First-principles data

HISS predicts that SrCdF4 (I41/a) has a theoretical band gap of 7.71 eV.

r2SCAN+U predicts that Rb2CuCl4·2H2O (P42/mnm) has a theoretical band gap of 1.99 eV.

DFT-PBEsol gives NaCl-type RaO a theoretical band gap of 1.68 eV.

DFT-r2SCAN predicts that V3GaO8 (Cm) (-3.6% uniaxial strain parallel to [010]) (remark: doubtful: the gap is so narrow that the bands may be crossed or inverted) has a theoretical band gap of 0.13 eV.

HSE06+SOC gives InMnGaF6 (P312) a theoretical band gap of 4.53 eV.

Experimentally, PtSi (B31, Pnma) has a band gap of 0 eV (a metal, no gap). GAM predicts that PtSi (C2/m) has a theoretical band gap of 0.00 eV.

DFT-r2SCAN predicts that Fe9Co2Pt (P4/mmm) has a theoretical band gap of 0.00 eV.

DFT-HSE06 predicts that NaMg2TcN4 (Pmn21) has a theoretical band gap of 3.08 eV.

DFT-HSE06 gives Hg2Zn3S2Te3 (R3m) (+1.5% shear, axes [1-100] and [11-20]) a theoretical band gap of 0.18 eV.

DD-PBE0 predicts that CdMg2ZnTe4 (Pmm2) has a theoretical band gap of 2.32 eV.

DFT-PBEsol predicts that InGa3P3As (R3m) (-0.5% biaxial strain in the (0001) plane) has a theoretical band gap of 0.32 eV.

DFT-HSE06 predicts that K2PuZrTe4 (P2/m) has a theoretical band gap of 0.00 eV.

DFT-HSE06 gives AuCr(SO4)2 (C2/m) a theoretical band gap of 3.50 eV.

r2SCANh predicts that CuIn3Sb2Te2 (P-4m2) has a theoretical band gap of 0.58 eV.

DFT-HSE06 predicts that NaLiMgSiTe4 (Pc) has a theoretical band gap of 2.15 eV.

HSEsol predicts that Cs2N3Br (P4/mbm) has a theoretical band gap of 5.04 eV.